r2SCAN+U predicts that AlCa24Co5O36 (space group P-3, #147) (remark: the magnetic order is undecided) has a net magnetic moment of 6.00 μB/formula unit.

r2SCAN meta-GGA gives Hf3O4Ti (space group P-6m2, #187) a net magnetic moment of 0.00 μB/formula unit.

r2SCAN meta-GGA gives CoF7Zr (space group Cmcm, #63) a net magnetic moment of 0.00 μB/formula unit.

r2SCAN meta-GGA predicts that BaLa2O4 (space group Fd-3m) has a net magnetic moment of 0.00 μB/formula unit.

r2SCAN meta-GGA gives Ca3GeNi2O15Si3 (space group P-1, #2) a net magnetic moment of 0.00 μB/formula unit.

r2SCAN meta-GGA predicts that Au7Rb3 (space group Cmmm, #65) has a net magnetic moment of 0.00 μB/formula unit.

DFT (PBE) gives AgBa2O6Re (space group Fm-3m, #225) a net magnetic moment of 0.00 μB/formula unit.

DFT (PBEsol) gives vanadium(III) oxyfluoride (space group P4_12_12, #92) a net magnetic moment of 2.00 μB/formula unit.

r2SCAN meta-GGA predicts that Cu2F6Na (space group Imma, #74) has a net magnetic moment of 0.24 μB/formula unit.

r2SCAN meta-GGA predicts that Y2MgBe2Si2O10 (space group P21/c) has a net magnetic moment of 0.00 μB/formula unit.

DFT (PBE) predicts that manganese silicon nitride (space group Cm, #8) has a net magnetic moment of 0.00 μB/formula unit.

r2SCAN meta-GGA predicts that AuMgRuSc (space group F-43m, #216) has a net magnetic moment of 0.00 μB/formula unit.

r2SCAN meta-GGA predicts that Al3CuTi2 (space group P6_3/mmc, #194) has a net magnetic moment of 1.68 μB/formula unit.

r2SCAN meta-GGA gives L12 Pd3Ti a net magnetic moment of 0.00 μB/formula unit.

DFT (PBEsol) predicts that CaCdIn6 (space group Fm-3m, #225) has a net magnetic moment of 0.00 μB/formula unit.

r2SCAN+rVV10 gives Ga4LiPu (space group P-6m2, #187) (remark: the magnetic order is undecided) a net magnetic moment of 5.19 μB/formula unit.

r2SCAN meta-GGA gives Hf2ZrGeO8 (space group I-42m) a net magnetic moment of 0.00 μB/formula unit.

r2SCAN meta-GGA predicts that BaPt4CdB2 (space group I-42m) has a net magnetic moment of 0.00 μB/formula unit.

r2SCAN+rVV10 gives Ge2Te (space group Pmmn, #59) a net magnetic moment of 0.00 μB/formula unit.

r2SCAN+U predicts that CoCuFeNiO4 (space group Pbca, #61) has a net magnetic moment of 0.00 μB/formula unit.

r2SCAN meta-GGA gives O7Ti2Tl2 (space group P2_1/c, #14) a net magnetic moment of 0.00 μB/formula unit.

r2SCAN+U+rVV10 gives Cl6Cs2NaV (space group Fm-3m, #225) a net magnetic moment of 2.0 μB/formula unit.

PBE0 predicts that t-hafnium(IV) oxide has a net magnetic moment of 0.00 μB/formula unit.

HSE06 hybrid DFT predicts that BaO6OsPt (space group P-31c, #163) (remark: another spin order may be lower) has a net magnetic moment of 2.00 μB/formula unit.